First-principles data

Nb4WRe2Ru (space group I4/mmm) by DFT-r2SCAN → conventional cell volume 260.2 Å³, number of formula units Z 2, volume per atom 16.26 Å³